r2SCAN+D3(BJ) predicts that PtTa₂S₂Se₄ (space group C2/m, monoclinic) has a volume of the conventional unit cell of 379.8 Å³, a number of atoms in the cell of 18 and a volume per atom of 21.10 Å³.

r2SCAN+D3(BJ) predicts that silver thioaluminate (AgAlS₂) (space group R3̄m, rhombohedral) has a volume of the conventional unit cell (hexagonal axes, 12 atoms) of 231.5 Å³.

r²SCAN gives Mo₂Ir₅Pd (space group Amm2, orthorhombic) a volume of the conventional unit cell of 231.2 Å³ and a number of formula units Z of 2.

r²SCAN predicts that FePt2Pd (space group P4/mmm) (remark: not the ground state) has a volume of the conventional unit cell (Z = 1) of 58.08 Å³.

PBEsol gives Zn₂Si₂SbAs₃ (space group C2, monoclinic) a volume of the conventional unit cell of 362.2 Å³, a number of formula units Z of 2 and a volume per atom of 22.64 Å³.

r²SCAN predicts that TaFeNiPt (space group Pmmm, orthorhombic) has a volume of the conventional unit cell (Z = 1) of 54.24 Å³ and a volume per atom of 13.56 Å³.

PBE predicts that MgAgAs-type HoPdSb has a volume of the conventional unit cell (Z = 4) of 284.9 Å³.

r2SCAN+rVV10 gives silver bismuth sulphide (AgBiS₂) (space group R3̄m, rhombohedral) a volume of the conventional unit cell (hexagonal axes) of 1618 Å³ and a number of atoms in the cell of 72.

PBEsol gives ordered In₀.₅Ga₀.₅N (space group Pmc2₁, orthorhombic) a volume of the conventional unit cell (8 atoms) of 106.3 Å³.

r²SCAN gives Hf5C4N (space group Immm) a volume of the conventional unit cell (20 atoms) of 246.5 Å³.

r²SCAN predicts that Na₂HgSnSSe₃ (space group Cm, monoclinic) has a volume of the conventional unit cell (Z = 2) of 475.9 Å³.

r²SCAN predicts that Pb₂FeWO₆ (space group Fm3̄m, cubic) has a volume of the conventional unit cell of 506.7 Å³, a number of atoms in the cell of 40 and a volume per atom of 12.67 Å³.

HSE06 gives BaGe₂As₂ (space group P4₂mc, tetragonal) a volume of the conventional unit cell (20 atoms) of 536.4 Å³.

r2SCAN+rVV10 gives C₁₄H₁₆N₂O₂S (space group P1̄, triclinic) a volume of the conventional unit cell (Z = 2) of 625.1 Å³.

HSE06 gives RbCuH₂ (space group Fd3̄m, cubic) a volume of the conventional unit cell of 482.1 Å³, a number of formula units Z of 8 and a volume per atom of 15.07 Å³.

HSE06 predicts that BaAg₂SiS₄ (space group I4̄2m, tetragonal) has a volume of the conventional unit cell of 371.7 Å³ and a number of atoms in the cell of 16.

rVV10 predicts that AuRhF₄ (space group Cmmm, orthorhombic) has a volume of the conventional unit cell (12 atoms) of 187.7 Å³.

r²SCAN predicts that Li₂ZnGeTe₄ (space group I4̄2m, tetragonal) has a volume of the conventional unit cell of 472.3 Å³ and a number of formula units Z of 2.

r²SCAN gives tetragonal dimanganese antimonide (space group P4/nmm, tetragonal) a volume of the conventional unit cell (6 atoms) of 113.5 Å³.

r2SCAN+rVV10 gives RhPt2Cu2Ni3 (space group C2/m) a volume of the conventional unit cell of 196.4 Å³ and a number of formula units Z of 2.

r2SCAN+rVV10 predicts that Sr₂PdAg₃Sb₄ (space group P4̄m2, tetragonal) has a volume of the conventional unit cell (10 atoms) of 250.7 Å³ and a volume per atom of 25.07 Å³.

vdW-DF-cx predicts that CdZnGa4O8 (space group F-43m) has a volume of the conventional unit cell of 628.4 Å³ and a number of atoms in the cell of 56.

PBEsol predicts that TiNbNi (space group I4mm, tetragonal) has a volume of the conventional unit cell of 88.52 Å³, a number of atoms in the cell of 6 and a volume per atom of 14.75 Å³.

PBEsol gives RaAg2SiTe4 (space group I222) a volume of the conventional unit cell (Z = 2) of 508.0 Å³.

r²SCAN gives SnSiO4 (space group P2/c) a volume of the conventional unit cell of 115.4 Å³ and a number of formula units Z of 2.

PBEsol gives Cu₂Al₂SO₃ (space group Cm, monoclinic) a volume of the conventional unit cell of 178.2 Å³ and a number of atoms in the cell of 16.

PBEsol gives AlIn₂Ga₃As₆ (space group P31m, trigonal) a volume of the conventional unit cell of 295.0 Å³ and a number of formula units Z of 1.

PET-MAD-S 1.6 (machine-learned potential) predicts that Sr₂LuInTe₄ (space group P2/m, monoclinic) has a volume of the conventional unit cell of 275.2 Å³ and a number of formula units Z of 1.

r²SCAN predicts that cubic potassium metatantalate has a volume of the conventional unit cell (5 atoms) of 63.80 Å³ and a volume per atom of 12.76 Å³.

PBEsol gives SnSi₇C₄Ge₄ (space group P3m1, trigonal) a volume of the conventional unit cell of 244.1 Å³ and a number of atoms in the cell of 16.

PBEsol gives Ti₃ZrIn₂C₂ (space group P3̄m1, trigonal) a volume of the conventional unit cell of 248.1 Å³ and a number of formula units Z of 2.

r²SCAN predicts that K₂Al₂O(OH)₆ (space group Aea2, orthorhombic) has a volume of the conventional unit cell (Z = 4) of 758.9 Å³.